Task: estimate the r2SCAN result for GdScO2 [R-3m].
Answer: mean electron effective mass 1.20 electron masses

Q: What does HSE06 + spin-orbit coupling give for BiO4Pd2 [P-1, triclinic]?
A: The mean electron effective mass is 1.30 electron masses.